DFT results

Calculations on Cr2GaNa3O6 (C2/m) with r2SCAN+U yield an energy above hull of 7 meV/atom and a density of 4.60 g/cm³.

With DFT-HSE06, we obtain for La2O5Te2Zr2 (I4/mmm) a lattice constant a of 4.095 Å, a lattice constant c of 27.57 Å, a density of 5.716 g/cm³, a mean distance to the nearest neighbour of 2.349 Å, a shortest distance from Zr to its first shell of neighbours of 1.941 Å and a longest distance from Zr to its first shell of neighbours of 2.107 Å.

With DFT-r2SCAN, we obtain for C2GeTaTi2 (P63/mmc) a volume of 12.6 Å³/atom.

With DD-RSH-CAM, we obtain for interstitial H in HgZnSe2 (I-42d) a transition level above valence band (+1/0) of 1.36 eV and a transition level below conduction band (+1/0) of 0.00 eV.

Calculations on gallium on the lead site (site 2 of 4) in Cd2Pb4SnTe7 (Cm) (1 in every 12 substituted) with DFT (LDA) yield a substitution energy of 0.44 eV.

With r2SCAN shifted to the HSE06 gap+SOC, we obtain for BiCeNSe2 (P4/nmm) a calculated onset above band gap of 0.00 eV, an onset of direct absorption at 10 per μm of 1.07 eV, a direct absorption at 589 nm of 63 per μm and an efficiency of an ideal solar cell 0.5 μm thick by direct absorption of 11.4 %.

Calculations on Na2Mn(SO4)2·2H2O (P21/c) with r2SCAN+U yield a formation energy of -1.70 eV/atom. In experiments on it, the formation enthalpy is -732.7 kcal/mol for Na2Mn(SO4)2(H2O)2, or -1.672 eV/atom (298 K).

With r2SCAN with HSE06 band edges, we obtain for a fluorine-on-antimony antisite defect in FMgSbSr (P4/nmm) (in the growth limit that most favours this defect) a formation energy with Fermi level in mid gap of 1.68 eV.

Calculations on CsRbTlCl3 (P21/m) with r2SCAN+rVV10 yield an electron mass (along b) of 0.59 m_e and an electron mass (at 18° from the normal to the ab plane) of 36 m_e.

With r2SCAN+rVV10, we obtain for At6CsK5 (C2/m) an energy above hull of 14 meV/atom, a density of 4.52 g/cm³ and a formation energy with spin-orbit coupling of -1.383 eV/atom.

With DFT-HSE06, we obtain for AlNO2Zn2 (P63mc) a formation energy of -1.55 eV/atom.

Calculations on Ba2Ga3Ge4In (P-4m2) with DFT-r2SCAN yield an elastic constant (C11) of 71.5 GPa, an elastic constant (C12) of 65.2 GPa, an elastic constant (C13) of 26.4 GPa, an elastic constant (C33) of 94.2 GPa, an elastic constant (C44) of 32.0 GPa and an elastic constant (C66) of 17.9 GPa.

With DFT-r2SCAN, we obtain for CoCu2Sc2 (I4/mmm) an interband ε2 (3 eV) of 16 and an interband ε2 (5 eV) of 8.9.

Calculations on interstitial rhodium in Rh2Se4Zn (Fd-3m) with DFT-HSE06 yield a transition level above valence band (+2/+1) of 0.17 eV, a transition level below conduction band (+2/+1) of 1.16 eV, a transition level above valence band (+1/0) of 0.78 eV and a transition level below conduction band (+1/0) of 0.55 eV.

With r2SCAN+U, we obtain for double perovskite MnNiO6Y2 a nearest neighbours (Mn–O) of 1.90 Å, a nearest neighbours (Ni–O) of 2.03 Å and a nearest neighbours (Y–O) of 2.24 Å.

Calculations on CLu3Sn (Pm-3m) with DFT-r2SCAN yield an electron phonon coupling lambda of 0.28, a three lowest branches share of lambda of 24 %, a superconducting temperature of 0.00 K, a superconducting temperature anisotropic of 0.00 K, a Sommerfeld coefficient with phonon enhancement of 6.3 mJ/(K² mol of formula units) and a states of both spins at Fermi level of 0.42 per eV per atom.

Calculations on AsCuNa2 (Cmcm) with DFT-r2SCAN yield an energy above hull of 0.0 meV/atom, a cohesive energy of 2.70 eV/atom and a density of 3.70 g/cm³.

With DFT-r2SCAN, we obtain for H4KMgNa (Cmcm) a quadrupole coupling size (Na) of 0.551 MHz, a highest NQR line (Na) of 0.276 MHz, a field gradient Vzz (Mg) of -0.21 ×10²¹ V/m², a field gradient's asymmetry (Mg) of 0.12, a quadrupole coupling size (Mg) of 1.01 MHz and a highest NQR line (Mg) of 0.301 MHz.

With DFT-HSE06, we obtain for a boron-on-nitrogen antisite defect neighboring magnesium on the boron site in h-BN (P63/mmc) (remark: B_N–Mg_B(-3) has rearranged away from the named sites; B_N–Mg_B(-3) may not be converged; shallow levels aren't counted) a lowest stable charge of -3 e.

Calculations on Co2La2Te (P63/mmc) with DFT-r2SCAN (remark: the magnetic order is undecided) yield a largest atomic moment of 1.75 μB, a magnetisation of 0.21 T, a size of the spin polarisation at Fermi level of 26 % and a lead of parallel spins over the best other order of 2 meV per magnetic atom.

With DFT-r2SCAN, we obtain for AgCaInSc (F-43m) a plasma frequency of 4.49 eV, a rms Fermi velocity of 5.71 ×10⁵ m/s and a resistivity times mean free path of 14.5 ×10⁻¹⁶ Ω m².

Calculations on BiNp2O9Rb3 (P-3m1) with r2SCAN+U yield an energy above hull of 20 meV/atom and a density of 7.36 g/cm³.

With DFT-HSE06, we obtain for NdOPZn (R-3m) a volume of 17.8 Å³/atom.

With r2SCAN+SOC, we obtain for N4Nb2RuTi (Pmm2) a density of states within about 0.2 eV of the Fermi level of 0.339 states/eV per atom.